Simulation summary

Q: What does r2SCAN+rVV10 give for UBi3K3Te8 in R-3m?
A: The electrons per atom (filled shells, U 5f) is 2.9, the band centre from the valence band top (filled shells, U 5f) is -0.46 eV, the electrons per atom (filled shells, Te 5s) is 1.8, the band centre from the valence band top (filled shells, Te 5s) is -10.25 eV, the electrons per atom (filled shells, Te 5p) is 4.6 and the band centre from the valence band top (filled shells, Te 5p) is -1.74 eV.